DFT results

[r²SCAN+rVV10] CaNi2As2 (I4/mmm), (001) surface, no spin: electron work function = 2.60 eV
[DFT (LDA)] SrHfTe6 (Amm2), sheet, 2 layers (remark: doubtful): electron work function = 4.70 eV
[DFT-PBE] orthorhombic ordered W0.5Mo0.5C(100) surface (Imm2), film thickness 5.8 Å: electron work function = 4.44 eV
[r²SCAN+rVV10] hexagonal La2In(11-20) surface (P63/mmc): electron work function = 3.24 eV
[revPBE] MoZrS4, isolated sheet: electron work function = 5.46 eV
[PBE+D3] rhombohedral CuHFCl (R3m), isolated sheet, thickness of 2 layers (remark: doubtful): electron work function = 8.58 eV
[DFT-PBEsol] rhombohedral Ru4Co3(11-20) surface (R-3m), film thickness 3.9 Å: electron work function = 4.45 eV
[DFT-PBE] GaTe, neutral Te-on-Ga antisite defect (TeGa) in a sheet, +2.4% in-plane biaxial strain, 36-atom supercell: electron work function = 4.58 eV